When Mg3Zn2Se5 [I-4m2] is calculated with r2SCAN, the unit cell volume (20 atoms) is 496.3 Å³.
When Pt2AuZn3 [P4/mmm] is calculated with r2SCAN, the unit cell volume is 88.09 Å³ and the number of formula units Z is 1.
We ran GFN1-xTB (tight binding) on Si$_8$GeCSn$_6$ [Amm2] and found that its volume of the conventional unit cell is 745.6 Å³ and its number of atoms in the cell is 32.
When CrMg$_2$N$_3$ [C2/c] is calculated with HSE06, the cell volume is 262.1 Å³ and the number of atoms in the cell is 24.